## SnPd2 (P-62m, no. 189)
PBE results
total magnetization: 0.00 μB per formula unit

## Ir3Os2Ta2Zr3 (Immm, no. 71)
PBE results
total magnetic moment per formula unit: 0.00 μB

## PtNi5 (P-62m)
LDA (VWN) results
total magnetic moment: 3.46 μB per formula unit

## Al5Pt2La (Immm, no. 71)
r²SCAN results
total spin moment per formula unit: 0.00 μB

## AlV4InO8 (C2/m, no. 12)
PBE+U results
total magnetic moment per formula unit: 0.00 μB

## VH4O2Cl2 (C2/m, no. 12)
AM05 results
remark: not the ground state
magnetic moment per formula unit: 3.00 μB

## NbO2 (C2/m, no. 12)
r²SCAN results
magnetic moment: 0.00 μB/formula unit

## In2SnTa2O6 (R-3)
r²SCAN+rVV10 results
net moment per formula unit: 0.00 μB

## Mo2NbSe4Te2 (P3m1, no. 156)
TM results
total magnetic moment: 0.75 μB/formula unit

## CdNiO2 (P3m1)
optB88-vdW results
remark: another spin order may be lower
magnetic moment: 1.99 μB/formula unit

## MnCu5F8 (R-3m, no. 166)
r²SCAN results
remark: another spin order may be lower
magnetic moment per formula unit: 6.0 μB

## Mn2HF3 (P21/c)
r²SCAN+U results
net moment: 0.00 μB/formula unit

## CoBi2O5 (C2/c, no. 15)
r²SCAN+U results
magnetic moment per formula unit: 0.00 μB

## In4K2O7 (P-31m, no. 162)
r²SCAN results
total magnetic moment: 0.00 μB/formula unit

## Ga3Nb2Zr3B (P63/mcm, no. 193)
r²SCAN results
total magnetic moment per formula unit: 0.00 μB

## In3I2Cl (Cmcm, no. 63)
r²SCAN+rVV10 results
magnetic moment: 0.00 μB per formula unit

## Pt6VTi (P4/mmm, no. 123)
PBEsol results
net magnetic moment: 1.39 μB/formula unit

## NbLuBa2O6 (Fm-3m, no. 225)
r²SCAN results
magnetic moment per formula unit: 0.00 μB

## TbCsS2 (R-3m, no. 166)
PBEsol results
remark: other calculations of this phase find no net moment
magnetic moment per formula unit: 6.0 μB

## Mg8SbTe6I (Pmn21, no. 31)
r²SCAN+rVV10 results
total magnetic moment per formula unit: 0.00 μB

## rock salt PuSb
PBEsol results
remark: other calculations of this phase find no net moment
total magnetic moment per formula unit: 5.00 μB

## RhCaF6 (R-3, no. 148)
HSE06 results
total magnetic moment per formula unit: 1.00 μB

## Co4Rh2Ir (C2/m, no. 12)
HSE06 results
remark: another spin order may be lower
total magnetic moment: 10.82 μB/formula unit

## Tl2GeS3 (P-1)
HSEsol results
total magnetization: 0.00 μB per formula unit

## NbSb3O7 (P-1, no. 2)
r²SCANh results
net moment: 0.00 μB/formula unit

## Mn3V2Ti3 (Immm, no. 71)
r²SCAN results
total magnetic moment: 0.00 μB per formula unit

## PuLi2Rb2Se4 (C2/m, no. 12)
r²SCAN+rVV10 results
magnetic moment per formula unit: 0.00 μB

## NbZr4Si4 (Pnma, no. 62)
r²SCAN results
total magnetic moment per formula unit: 0.00 μB

## FeCo6 (C2/m)
revTPSS results
total magnetization: 13.34 μB per formula unit

## BAsTe3 (R3c)
r²SCAN+rVV10 results
magnetic moment: 0.00 μB per formula unit

## Li2NaBN2 (I4/mmm, no. 139)
HSE06 results
total magnetic moment per formula unit: 0.00 μB

## Fe2CaSi2 (Fmmm, no. 69)
PBEsol results
remark: another spin order may be lower
magnetic moment: 1.35 μB per formula unit